{"formula": "MgGa2SiN4", "sg": "Pmn21, #31", "xc": "DFT-r2SCAN", "r2SCAN electronic dielectric constant": 4.69}
{"formula": "Pb2AlTaO6", "sg": "Fm-3m", "xc": "DFT-r2SCAN", "r2SCAN electronic dielectric constant": 5.87}